Calculated properties

WMo3N2 (Imm2) / PBE / conventional cell volume: 147.5 Å³ / number of atoms in the cell: 12
AgHgH3 (Pm-3m) / r²SCAN / cell volume: 58.91 Å³ / number of formula units Z: 1 / volume per atom: 11.78 Å³
GePb3C4 (Pmm2) / r2SCAN+rVV10 / cell volume: 134.9 Å³ / number of formula units Z: 1
C4NNb4Sc (P3m1) / r²SCAN / unit cell volume (Z = 1): 112.6 Å³ / volume per atom: 11.26 Å³
Ir2LaZr2 (I4/mmm) / PBEsol / unit cell volume (10 atoms): 222.2 Å³ / volume per atom: 22.22 Å³
Au5Mg4Ta2W (P4/mmm) / PBEsol / cell volume: 206.6 Å³ / number of atoms in the cell: 12 / volume per atom: 17.22 Å³
GeLaOs (P4/nmm) / r²SCAN / unit-cell volume: 134.0 Å³ / number of atoms in the cell: 6
B2Ba4BrClO6 (P3m1) / HSE06 / unit cell volume: 287.8 Å³ / number of formula units Z: 1
Cu2Ga2SSe2Te (C2) / PET-MAD-S 1.6 (machine-learned potential) / unit cell volume: 356.4 Å³ / number of formula units Z: 2 / volume per atom: 22.28 Å³
FLi (Fm-3m) / optB88-vdW / cell volume V: 65.68 Å³ / number of formula units Z: 4
B2IrRu (P-6m2) / r²SCAN / unit-cell volume: 41.44 Å³ / number of atoms in the cell: 4
Cr2CuS4 (Pnnm) / PBE / cell volume (Z = 2): 251.7 Å³ / volume per atom: 17.98 Å³
AlGaNSb (P3m1) / HSE06 / unit cell volume (Z = 2): 141.2 Å³
CuHfInSe3 (P21/m) / r²SCAN / conventional cell volume: 291.8 Å³ / number of formula units Z: 2
GeSi2Sn (P3m1) / PBEsol / volume of the unit cell: 96.25 Å³ / number of formula units Z: 1 / volume per atom: 24.06 Å³
LaSSeY (R3m) / PBEsol / cell volume V (hexagonal axes): 284.2 Å³ / number of atoms in the cell: 12